We ran r²SCAN on BaGa6Pt4 (#187) and found that its DOS at the Fermi level is 0.37 per eV per atom.

When AgIn2Mg3 (#123) is calculated with r²SCAN, the DOS at the Fermi level is 0.36 per eV per atom.

When Ba3PtSn3 (#12) is calculated with r²SCAN, the DOS at the Fermi level is 0.51 per eV per atom.

When Cu5Ni5Y2 (#47) is calculated with r²SCAN, the DOS at the Fermi level is 0.56 per eV per atom.

We ran r²SCAN on CuNb12Sn3 (#47) and found that its DOS at the Fermi level is 1.23 per eV per atom.

We ran r²SCAN on Hf2Rh4Pt2B (I4/mmm) and found that its DOS at the Fermi level is 0.55 per eV per atom.

When Mg3Ag4Zn (I4/mmm) is calculated with r²SCAN, the DOS at the Fermi level is 0.28 per eV per atom.

When Cu4Au2Al (I4/mmm) is calculated with r²SCAN, the DOS at the Fermi level is 0.28 per eV per atom.

We ran r²SCAN on Co6La5 (#65) and found that its DOS at the Fermi level is 0.41 per eV per atom.

When Co3Ni3S8 (#166) is calculated with r²SCAN, the DOS at the Fermi level is 0.38 per eV per atom.

We ran r2SCAN+rVV10 on Cs6PtCl2 (Pnnm) and found that its DOS at the Fermi level is 0.14 per eV per atom.

When Cs(O2)4 (C2/m) is calculated with r²SCAN, the DOS at the Fermi level is 0.46 per eV per atom.

We ran r²SCAN on Ga2La5Rh (#55) and found that its DOS at the Fermi level is 0.88 per eV per atom.

When Au6HfSc (#25) is calculated with r²SCAN, the DOS at the Fermi level is 0.35 per eV per atom.

We ran r²SCAN on Ga4LaRhRu2 (#166) and found that its DOS at the Fermi level is 0.69 per eV per atom.

We ran r2SCAN+rVV10 on FSbSe2Sr (#129) and found that its DOS at the Fermi level is 0.005 per eV per atom.